Simulation summary

Formula	Symmetry	Functional	Result
CeNa₂Rb₂Se₄	No. 12	r²SCAN+rVV10	effective electron mass in the b direction 23 m_e
Ba3Bi2TeO9	P-3c1	r2SCAN meta-GGA	in-plane (ab) electron effective mass 0.43 m_e; electron effective mass along the c axis 1.7 m_e
CaTeF₆	No. 12	r2SCAN meta-GGA	effective electron mass in the b direction 1.4 m_e; effective mass mn* for electrons 3° away from the c axis 1.6 m_e; electron effective mass m* along a direction tilted 3° from the reciprocal axis a* 1.8 m_e
Bi₄KF₁₃	No. 82	r2SCAN meta-GGA	in-plane (ab) electron effective mass 5.2 m_e; electron effective mass along the c axis 0.94 m_e
double perovskite EuSr₂SbO₆	-	r2SCAN meta-GGA	effective electron mass in the b direction 7.5 m_e; effective mass of electrons at an angle of 7° to the crystallographic a axis 27 m_e; me* at 7° from the ab-plane normal 38 m_e
HgMg₂S₃	No. 43	r2SCAN meta-GGA	electron effective mass me* along the a direction 0.25 m_e; electron effective mass along the c axis 0.29 m_e; effective electron mass in the b direction 0.30 m_e
Bi₂AcK₃S₆	No. 12	r²SCAN+rVV10	electron effective mass me* along the a direction 0.62 m_e; effective electron mass in the b direction 0.66 m_e; effective electron mass along c* 7.7 m_e
Co₂Mn₃CrP₆O₂₄	No. 1	r²SCAN+U	effective mass of electrons at an angle of 4° to [101] 0.79 m_e; effective mass of electrons at an angle of 3° to [101̄] 0.98 m_e
LaPoCl	No. 129	r²SCAN+rVV10	in-plane (ab) electron effective mass 0.36 m_e; electron effective mass along the c axis 1.0 m_e
TaNaTeO₆	No. 163	r2SCAN meta-GGA	in-plane (ab) electron effective mass 0.56 m_e; electron effective mass along the c axis 7.2 m_e
C₁₁H₁₅NO₇S₂V	No. 2	r²SCAN+rVV10	me* at 10° from b 7.3 m_e; me* at 19° from the ab-plane normal 11 m_e
Cr₂K₂O₇	No. 15	r2SCAN meta-GGA	me* at 23° from the ab-plane normal 9.4 m_e; effective mass of electrons at an angle of 6° to [101̄] 22 m_e; effective electron mass in the b direction 30 m_e